First-principles data

| Formula | Symmetry | Theory | L* value | a* value | CIE 1976 b* coordinate | Chroma C* |
|---|---|---|---|---|---|---|
| Ti₄PtN₂ | Cmcm | r2SCAN meta-GGA | 77 | 3 | 2 | 4 |
| orthorhombic NiGe | Pnma | r2SCAN meta-GGA | 79 | 0.00 | 6 | 6 |